Crystal  Symmetry  System  Method  Remark  Result
ordered Ga0.5Al0.5P0.5Sb0.5  P2/m  -  r2SCAN meta-GGA  -  ΔHf -0.12 eV per atom
Sr2CaO2I2  C2/m  -  DFT (PBEsol)  -  transverse elastic wave velocity in the polycrystal 1.825 km s⁻¹; Debye temperature from elastic constants 204.5 K
ZrNi2Al4Si  I4/mmm  (116) face, NM calculation  r2SCAN+rVV10  -  surface energy per unit area 1.75 J m-2
HfTa5W6  Immm  (001) face, film thickness 6.8 Å  GAM  doubtful: it includes the strain energy of another functional's geometry  surface energy per unit area 3.61 J m-2
ZrSiO4  I41/amd  N-on-O substitution (N_O)  r2SCAN with HSE06 band edges  -  (+2/+1) thermodynamic transition level above the valence band edge 0.99 eV; (+2/+1) thermodynamic transition level below the conduction band edge 5.46 eV; (+1/0) thermodynamic transition level above the valence band edge 1.19 eV; (+1/0) thermodynamic transition level below the conduction band edge 5.26 eV
MgRh2NiC  P4/mmm  -2.4% (110) biaxial strain  WC  -  V/N 12.0 Å³ per atom
(C10H10N2I)(PF6)  C2/m  -  r2SCAN+rVV10  -  energy above hull (E_hull) 203 meV/atom; crystal binding energy relative to isolated atoms 4.71 eV per atom; crystallographic density Dx 2.06 g/cm^3; formation enthalpy with spin-orbit coupling -0.696 eV per atom
pseudocubic CdIn2Se4  -  temperature: 300 K  r2SCAN+rVV10  -  lattice heat conductivity 4.3 W/m-K; lattice thermal conductivity κ_pure of isotopically pure material 4.4 W/m-K; lattice thermal conductivity of a polycrystal with 100 nm grains 2.7 W/m-K; thermal diffusivity α (lattice only) 3.1 mm²/s; CV per unit volume 1.39 MJ/(m³ K); mode-heat-capacity-weighted average anharmonic linewidth as a percentage of frequency 1.1
Ta2NbW5  Pmm2  -  DFT (PBEsol)  -  lowest zone-center optical phonon frequency (negative if imaginary) 96.37 1/cm; electron-phonon coupling strength λ 0.509; electron mean free path at 300 K 3.568 nm
CaZnVF6  P-31c  -  r2SCAN+U  -  μ_V 2.28 μB
Nb6PtGa  Pm-3  -  r2SCAN meta-GGA  -  C11 342 GPa; C12 121 GPa; C44 65.9 GPa
GdHoCu2O4  P-3m1  -  r2SCAN shifted to the HSE06 gap  -  n(0) 2.08; high-frequency dielectric constant 4.33; index of refraction n for 589 nm light 2.17; optical birefringence (λ → ∞) 0.141; birefringence at a wavelength of 589 nm 0.181; reciprocal dispersive power 16
Ba2LaPaS6  P21/c  -  r2SCAN+rVV10  -  energy offset between the first and second valence bands 0.00 eV
Na2ZnSiTe4  I-42m  -  r2SCAN+rVV10  -  Bader partial charge averaged over Na sites 0.86 e; Bader partial charge averaged over Zn sites 0.60 e; Bader partial charge averaged over Si sites 0.85 e; Bader partial charge averaged over Te sites -0.79 e
NdAlO3 perovskite  R-3c  temperature: 600 K  r2SCAN meta-GGA  -  frequency at which the normalised accumulated lattice thermal conductivity for 100 nm crystallites reaches 50% 263 1/cm; frequency at which the normalised accumulated lattice thermal conductivity for 100 nm crystallites reaches 90% 562 1/cm
melt-quenched amorphous In–Ga–Zn–O (14.3 at.% In, 14.3 at.% Ga, 14.3 at.% Zn and 57.1 at.% O)  -  substitutional arsenic impurity at the gallium site  HSE06 hybrid DFT  this method missed its lab check; a learned potential made the glass; only 2 of 6 sites gave a value  standard deviation of the vertical +1 → 0 trap level above the valence band edge, taken over sites 0.20 eV
GdNi  Cmcm  -  r2SCAN meta-GGA  -  EFG tensor eigenvalue Vzz for Gd 3.08 ×10²¹ V/m²; asymmetry parameter η of the Gd EFG tensor 0.76; magnitude of e²qQ/h at the Gd site 94.6 MHz; highest zero-field quadrupole resonance frequency of the Gd nuclei 51.7 MHz; EFG tensor eigenvalue Vzz for Ni 2.77 ×10²¹ V/m²; asymmetry parameter η of the Ni EFG tensor 0.84
Li3MnV4O12  P1  -  r2SCAN+U  -  spin splitting between the valence band edges 2.69 eV; opposite-spin CBM relative to the overall CBM 0.16 eV
WIr2Ga  P4/mmm  (110) face, film thickness 8.0 Å  HSEsol+SOC  doubtful: it includes the strain energy of another functional's geometry  surface energy per unit area 3.06 J m-2
Sm3CuSiS7  P63  -  the Bethe-Salpeter equation for an X-ray absorption spectrum (on r2SCAN's bands)  at one of S's 3 sites  Bethe–Salpeter S 1s photoabsorption cross section at the lowest-energy peak 0.23 Mb
KCoZnH6  P312  -  r2SCAN meta-GGA  -  energy above hull (E_hull) 0.0 meV/atom; crystal binding energy relative to isolated atoms 2.50 eV per atom; crystallographic density Dx 2.93 g/cm^3
Sr3Lu4O9  R3  temperature: 300 K  r2SCAN meta-GGA  -  κ_lat (a axis) 3.9 W/m-K; b-axis lattice thermal conductivity 3.9 W/m-K; LTC along the c-axis 4.3 W/m-K
ordered KBaAs0.5P0.5  P-4m2  -  r2SCAN meta-GGA  -  me* 0.29 m_e
RhTi2S4  C2/m  -  r2SCAN meta-GGA  -  Re εr at 633 nm wavelength 0.10; optical dielectric constant (imaginary part, 633 nm) 13